| Crystal | Symmetry | Theory | Result | experiment |
|---|---|---|---|---|
| ScSnS2Br | Pnma, no. 62 | r²SCAN+rVV10 | density 4.17 g/cm³; energy above competing phases 42 meV/atom; cohesive energy 4.49 eV/atom | - |
| Y3Ga5O12 garnet | - | PBE+D3 | isotropic shear modulus 82.2 GPa; isotropic Young's modulus 211 GPa; isotropic Poisson's ratio 0.282; elastic constant C11 263 GPa; elastic constant C12 110 GPa; elastic constant C13 110 GPa | shear modulus 92 GPa (garnet, single crystal, average from measured elastic constants, Brillouin scattering), Young's modulus 235 GPa (garnet, single crystal, average from measured elastic constants, Brillouin scattering), Poisson's ratio 0.28 (garnet, single crystal, average from measured elastic constants, Brillouin scattering), C11 290.3 GPa (garnet, single crystal, 300 K), C12 117 GPa (garnet) |